Crystal	Symmetry	System	Functional	Remark	Total magnetic moment per atom [μ_B/atom]	observed
FeLiO6Ti2	R3, #146	-	GGA-PBEsol	not the ground state	0.5	-
Sc5Co2PdIn2	P4/mbm	-	r²SCAN	-	0.0	-
CuKPuSe3	Cmcm, #63	-	r2SCAN+rVV10	-	0.0	-
Tl2MnGeSe4	I-42m	-	r2SCAN+rVV10	-	0.0	-
Cl3La3N2	Cmmm, #65	-	r2SCAN+rVV10	-	0.0	-
SiVZr	P4/nmm, #129	-	r²SCAN	-	0.0	-
K3Hg2IrO6	C2/m	-	r²SCAN	-	0.0	-
PdTaTi3	C2/m, #12	-	r²SCAN	-	0.0	-
Ba8In2Sn	Immm, #71	-	r²SCAN	-	0.1	-
AgMg2Ti3	P4/mmm, #123	-	r2SCAN+D3(BJ)-ATM	doubtful	0.2	-
CSY2	R-3m, #166	-	r2SCAN+rVV10	-	0.0	-
Al2FeIr2MnTi2	P-4m2, #115	-	PBEsol+SOC	-	0.1	-
Ta2MoN	P4/nmm	-	r²SCAN	-	0.0	-
Y8WSi7O28	Cm	-	r2SCAN0	the magnetic order is undecided	0.0	-
Fe2K4O5	P21/c, #14	-	r2SCAN+U	-	0.0	-
GaGeSiV9	Pmm2, #25	-	r²SCAN	-	0.2	-
Ni5Si	P-62m, #189	-	r²SCAN	-	0.0	-
Gd4S12Si3	P21/c, #14	-	r²SCAN	-	0.7	-
C20H16Br4FeS8Se8	P-1, #2	+1% uniaxial deformation along [010]	rVV10	-	0.1	-
Br6Ra2V	P21/c, #14	-	r2SCAN+U+rVV10	-	0.0	-
FeGe2MnY	I-4m2, #119	(001) in-plane biaxial strain of +1.5%, no out-of-plane cell relaxation	HSE	-	1.2	-
BiGdO8Sr4	P2/m, #10	-	r²SCAN	-	0.0	-
LaMn2P2	I4/mmm, #139	-	revTPSS	the magnetic order is undecided	0.7	-
Ca3IrO6	R-3, #148	-	r²SCAN	-	0.0	-
Co	Pm-3n	-	r2SCAN+rVV10	-	1.8	Co (P63/mmc): saturation moment per atom 1.7 μB (0 K)
Cd2FeI6	C2/m	-	r2SCAN+U+rVV10	-	0.0	-
HfLiMnS4	Imma, #74	-	r²SCAN	-	0.0	-
AuINi2O6	R3, #146	using the AgNi2IO6 cell parameters	vdW-DF2	doubtful: the cells may be in different spin or electronic states, so their differences needn't come from the stated change	0.2	-
AgCl8KPu2	P2/m, #10	-	r2SCAN+rVV10	-	0.0	-
AgBaCe2S5	I4/mcm, #140	-	r²SCAN	-	0.1	-
C14H16Cu2N8S4	P-1, #2	pressurized to 2 GPa	LDA	-	0.0	-
Ce2Fe17H3	R-3m, #166	-	r²SCAN	-	1.8	-